AuScSnS3 (Cmcm) / r2SCAN / V_zz(Sc) 2.26 ×10²¹ V/m² / quadrupole asymmetry parameter for scandium 0.08 / magnitude of C_Q(Sc) 12.0 MHz / max. NQR freq. (Sc) 2.57 MHz / V_zz(Sn) 13.2 ×10²¹ V/m² / quadrupole asymmetry parameter for tin 0.70
Ca6Mg5Ag (Cmmm) / r2SCAN / V_zz(Ag) -1.53 ×10²¹ V/m² / quadrupole asymmetry parameter for silver 0.88
orthorhombic perovskite PbRuO3 (Pnma) / r2SCAN / V_zz(Pb) -9.03 ×10²¹ V/m² / quadrupole asymmetry parameter for lead 0.62
FrLaHgTe3 (Cmcm) / r²SCAN+rVV10 / V_zz(Fr) 5.89 ×10²¹ V/m² / V_zz(La) 4.16 ×10²¹ V/m² / magnitude of C_Q(La) 20.7 MHz / max. NQR freq. (La) 4.42 MHz
CaYPd4Al2 (P-6m2) / r2SCAN / V_zz(Ca) -2.80 ×10²¹ V/m² / quadrupole asymmetry parameter for calcium 0.00 / magnitude of C_Q(Ca) 2.77 MHz / max. NQR freq. (Ca) 0.593 MHz / V_zz(Y) -5.96 ×10²¹ V/m² / quadrupole asymmetry parameter for yttrium 0.00
YRu4B4 (I41/acd) / r2SCAN / V_zz(B) 0.42 ×10²¹ V/m² / quadrupole asymmetry parameter for boron 0.78 / magnitude of C_Q(B) 0.416 MHz / max. NQR freq. (B) 0.228 MHz
SrLaAl3O7 (Cmm2) / r2SCAN / V_zz(Sr) -6.87 ×10²¹ V/m² / quadrupole asymmetry parameter for strontium 0.02 / magnitude of C_Q(Sr) 50.7 MHz / max. NQR freq. (Sr) 8.45 MHz / V_zz(La) -20.0 ×10²¹ V/m² / quadrupole asymmetry parameter for lanthanum 0.29
ordered LaSb0.5As0.25P0.25 (P2/m) / r²SCAN+rVV10 / V_zz(As) -0.58 ×10²¹ V/m² / quadrupole asymmetry parameter for arsenic 0.36 / magnitude of C_Q(As) 4.36 MHz / max. NQR freq. (As) 2.23 MHz / V_zz(P) -0.28 ×10²¹ V/m² / quadrupole asymmetry parameter for phosphorus 0.30
Ti5NbN6 (C2/m) / r2SCAN / V_zz(Nb) -0.18 ×10²¹ V/m² / quadrupole asymmetry parameter for niobium 0.31 / magnitude of C_Q(Nb) 1.38 MHz / max. NQR freq. (Nb) 0.228 MHz
Ba2(CN2)F2 (P-3m1) / r2SCAN / V_zz(N) 1.25 ×10²¹ V/m² / quadrupole asymmetry parameter for nitrogen 0.00 / magnitude of C_Q(N) 0.616 MHz / max. NQR freq. (N) 0.462 MHz / V_zz(F) -0.157 ×10²¹ V/m² / quadrupole asymmetry parameter for fluorine 0.00
Ca2Pt5Cu2In (P4/mbm) / r2SCAN / V_zz(Ca) -1.19 ×10²¹ V/m² / quadrupole asymmetry parameter for calcium 0.87 / magnitude of C_Q(Ca) 1.17 MHz / max. NQR freq. (Ca) 0.231 MHz / V_zz(Cu) -5.53 ×10²¹ V/m² / quadrupole asymmetry parameter for copper 0.33
YScZn2 (P4/mmm) / r2SCAN / V_zz(Zn) -0.98 ×10²¹ V/m² / quadrupole asymmetry parameter for zinc 0.00 / magnitude of C_Q(Zn) 2.89 MHz / max. NQR freq. (Zn) 0.866 MHz
vanadium(II) fluoride (P42/mnm) / r²SCAN+U / V_zz(V) 1.17 ×10²¹ V/m² / quadrupole asymmetry parameter for vanadium 0.84 / magnitude of C_Q(V) 1.47 MHz / max. NQR freq. (V) 0.292 MHz / V_zz(F) -6.67 ×10²¹ V/m² / quadrupole asymmetry parameter for fluorine 0.34
lead hexaselenohypodiphosphate (P21/c) / r²SCAN+rVV10 / V_zz(Pb) -7.47 ×10²¹ V/m² / quadrupole asymmetry parameter for lead 0.69 / V_zz(P) -0.28 ×10²¹ V/m² / quadrupole asymmetry parameter for phosphorus 0.90
CsAg2AuS2 (C2/m) / r²SCAN+rVV10 / V_zz(S) 4.39 ×10²¹ V/m² / quadrupole asymmetry parameter for sulfur 0.83 / magnitude of C_Q(S) 7.37 MHz / max. NQR freq. (S) 4.09 MHz
Ca3Pd2Zn7 (R-3m) / r2SCAN / V_zz(Pd) -1.42 ×10²¹ V/m² / quadrupole asymmetry parameter for palladium 0.00 / magnitude of C_Q(Pd) 22.7 MHz / max. NQR freq. (Pd) 6.81 MHz
CuC5O2N2H3Br (Pmc21) / r²SCAN+rVV10 / V_zz(Cu) -3.19 ×10²¹ V/m² / quadrupole asymmetry parameter for copper 0.52 / magnitude of C_Q(Cu) 17.0 MHz / max. NQR freq. (Cu) 8.87 MHz / V_zz(O) -10.6 ×10²¹ V/m² / quadrupole asymmetry parameter for oxygen 0.80
V4SiTe4S4 (F-43m) / r2SCAN / V_zz(V) -2.39 ×10²¹ V/m² / quadrupole asymmetry parameter for vanadium 0.27 / magnitude of C_Q(V) 3.00 MHz / max. NQR freq. (V) 0.638 MHz / V_zz(Si) 0.058 ×10²¹ V/m² / quadrupole asymmetry parameter for silicon 0.00
CaNiPdSi2 (I-4m2) / r2SCAN / V_zz(Si) 1.31 ×10²¹ V/m² / quadrupole asymmetry parameter for silicon 0.29
NaAcSe2 (R-3m) / r²SCAN+rVV10 / V_zz(Na) 0.127 ×10²¹ V/m² / quadrupole asymmetry parameter for sodium 0.00 / magnitude of C_Q(Na) 0.320 MHz / max. NQR freq. (Na) 0.160 MHz / V_zz(Ac) 7.69 ×10²¹ V/m² / quadrupole asymmetry parameter for actinium 0.00
Ca2GdBiO6 (R3) / r2SCAN / V_zz(Gd) 6.22 ×10²¹ V/m² / quadrupole asymmetry parameter for gadolinium 0.00 / magnitude of C_Q(Gd) 191 MHz / max. NQR freq. (Gd) 95.6 MHz / V_zz(Bi) 2.31 ×10²¹ V/m² / quadrupole asymmetry parameter for bismuth 0.00
silicon oxide phosphate (R-3) / r2SCAN / V_zz(P) 3.14 ×10²¹ V/m² / quadrupole asymmetry parameter for phosphorus 0.63
TiTaMn2Ir2Al2 (P-4m2) / r2SCAN / V_zz(Ti) -1.28 ×10²¹ V/m² / quadrupole asymmetry parameter for titanium 0.60 / magnitude of C_Q(Ti) 7.64 MHz / max. NQR freq. (Ti) 1.58 MHz / V_zz(Ta) 1.40 ×10²¹ V/m²
CrPd14In (P4/mmm) / r2SCAN / V_zz(Cr) 1.02 ×10²¹ V/m² / quadrupole asymmetry parameter for chromium 0.00 / magnitude of C_Q(Cr) 3.69 MHz / max. NQR freq. (Cr) 1.85 MHz / V_zz(In) -0.61 ×10²¹ V/m² / quadrupole asymmetry parameter for indium 0.00
Hf3AlB4 (Pmmm) / r2SCAN / V_zz(Al) -0.48 ×10²¹ V/m² / quadrupole asymmetry parameter for aluminum 0.39 / magnitude of C_Q(Al) 1.69 MHz / max. NQR freq. (Al) 0.494 MHz
BaLaCoNbO6 (P1) / r²SCAN+U / V_zz(Nb) -1.07 ×10²¹ V/m² / quadrupole asymmetry parameter for niobium 0.77 / magnitude of C_Q(Nb) 8.26 MHz / max. NQR freq. (Nb) 1.31 MHz
Ti2Co3Pt3 (Pmmm) / r2SCAN / V_zz(Ti) 0.74 ×10²¹ V/m² / quadrupole asymmetry parameter for titanium 0.76 / magnitude of C_Q(Ti) 4.45 MHz / max. NQR freq. (Ti) 0.895 MHz
La2VN3 (Immm) / r2SCAN / V_zz(La) -1.19 ×10²¹ V/m² / quadrupole asymmetry parameter for lanthanum 0.21 / magnitude of C_Q(La) 5.94 MHz / max. NQR freq. (La) 1.27 MHz / V_zz(V) 11.9 ×10²¹ V/m² / quadrupole asymmetry parameter for vanadium 0.07
Y2Cu2O5 (Pnma) / r2SCAN / V_zz(Y) 8.54 ×10²¹ V/m² / quadrupole asymmetry parameter for yttrium 0.51
Ag2Au2In (C2/c) / r2SCAN / V_zz(Ag) 1.95 ×10²¹ V/m² / quadrupole asymmetry parameter for silver 0.83 / V_zz(In) -1.37 ×10²¹ V/m² / quadrupole asymmetry parameter for indium 0.10 / magnitude of C_Q(In) 25.6 MHz / max. NQR freq. (In) 4.26 MHz
BaAt2O7H2 (C2/c) / r2SCAN / V_zz(Ba) 12.3 ×10²¹ V/m² / quadrupole asymmetry parameter for barium 0.06 / magnitude of C_Q(Ba) 70.3 MHz / max. NQR freq. (Ba) 35.2 MHz / V_zz(At) -85.5 ×10²¹ V/m² / quadrupole asymmetry parameter for astatine 0.14
BaMgZn2Si2 (P-3m1) / r2SCAN / V_zz(Si) 0.11 ×10²¹ V/m² / quadrupole asymmetry parameter for silicon 0.00